compound & space group & method & unit cell volume [Å³] & number of atoms in the cell \\
\hline
AlEuF$_5$ & C2/m & r²SCAN & 169.1 & 14 \\